| Formula | Symmetry | Functional | Voigt–Reuss–Hill shear modulus [GPa] | Young's modulus (Voigt–Reuss–Hill average) [GPa] | Elastic modulus C<sub>11</sub> [GPa] | Elastic modulus C<sub>12</sub> [GPa] | Elastic modulus C<sub>13</sub> [GPa] | Elastic modulus C<sub>33</sub> [GPa] |
|---|---|---|---|---|---|---|---|---|
| RhCu<sub>3</sub> | P-6m2, #187 | MACE-MPA-0 (machine-learned potential) | 56.18 | 149.7 | 238.4 | 132.6 | 87.60 | 250.7 |